crystal & symmetry & theory & energy of formation [eV/atom] & experiment \\
\hline
alpha-manganese arsenide & - & SCAN & -0.4 & formation enthalpy -59 kJ/mol, or -0.306 eV/atom (single crystal, 298.15 K) \\
La2FeGaO6 & P21/c & r2SCAN+U & -2.9 & - \\
NiPdCu$_{4}$Zn$_{6}$ & I4/mmm & r²SCAN & -0.2 & - \\
LaTi$_{2}$Al$_{20}$ & Fd$\bar{3}$m & r²SCAN & -0.2 & - \\
AgInSTe & I2$_{1}$2$_{1}$2$_{1}$ & PET-MAD-S 1.6 (machine-learned potential) & -0.5 & - \\
Ta$_{2}$Ru$_{4}$NiRh & P4/mmm & r²SCAN & -0.3 & - \\
ScMnNiPt & F$\bar{4}$3m & MACE-MPA-0 (machine-learned potential) & -0.6 & - \\
Cd$_{3}$SeTe$_{2}$ & Immm & AM05 & -0.3 & - \\
In$_{3}$GaP$_{2}$Sb$_{2}$ & Pm & GGA-PBEsol & -0.1 & - \\
FeCoNiIr & Pmmm & r²SCAN & -0.1 & - \\
Ba$_{2}$In$_{3}$Bi$_{2}$ & C2/m & r2SCAN+rVV10 & -0.6 & - \\
CoPt4Ga2 & Ibam & r²SCAN & -0.4 & - \\
NaBa$_{2}$Cu$_{3}$S$_{5}$ & C2/m & r²SCAN & -1.2 & - \\
Sr$_{3}$Cu$_{4}$Ge$_{4}$ & Immm & r²SCAN & -0.4 & - \\
Ca$_{3}$Al$_{3}$SbSi$_{2}$O$_{14}$ & P321 & r²SCAN & -3.1 & - \\
MgNb$_{2}$Rh$_{2}$ & P4/mbm & r²SCAN & -0.3 & - \\